Crystal; Symmetry; Case; Functional; Result
LiYb2Cl5; C2/c; -; r2SCAN meta-GGA; "isochoric heat capacity (50 K) 69.6 J/(mol K); isochoric heat capacity (100 K) 135.2 J/(mol K); isochoric heat capacity (200 K) 177.6 J/(mol K); isochoric heat capacity (298 K) 188.8 J/(mol K); isochoric heat capacity (600 K) 196.8 J/(mol K); isochoric heat capacity (1000 K) 198.4 J/(mol K)"
AlNbO3; C2/m; -; r2SCAN, quasi-harmonic to first order, at constant pressure, with the electrons' part, if any; heat capacity at constant pressure at 300 K by r2SCAN 87.0 J/(mol K)
V2Ru; P-3m1, #164; (11-20) face, 10.3-Å-thick slab; PBEsol+DMFT; electronic heat capacity coefficient γ 9.633 mJ/(mol K²)
Ni2PdGe2; Pm; -; r2SCAN meta-GGA; "energy above hull 92 meV/atom; cohesive energy 4.51 eV/atom; states at Fermi level 0.43 per eV per atom; unenhanced Sommerfeld coefficient 5.00 mJ/(mol K²); density 9.16 g/cm³"